Calculated properties

formula	space group	theory	result
Pt2ZnIn2	P-3m1	r²SCAN	magnetic moment per formula unit 0.00 μB
Ba2CoS3O9	P-1, No. 2	r²SCAN+U	net magnetic moment 0.00 μB per formula unit
WBa2PN5	P2_1/c, No. 14	r²SCAN	magnetic moment 0.00 μB per formula unit
Ir2FeTh	P4/mmm, No. 123	r²SCAN	net magnetic moment per formula unit 0.00 μB